Simulation summary

r²SCAN predicts that MgNi₄O₅ [P4/mmm] (remark: another spin order may be lower) has a total spin moment per formula unit of 2.01 μB.

r²SCAN+rVV10 predicts that Na₂PdP₂ [P2₁/c] has a total spin moment per formula unit of 0.00 μB.

GGA-PBEsol predicts that Ti₃WO₈ [P2] (remark: another spin order may be lower) has a total spin moment per formula unit of 1.82 μB.

GGA-PBE gives Rb₂PdBr₄ [P4/mmm] a total spin moment per formula unit of 0.00 μB.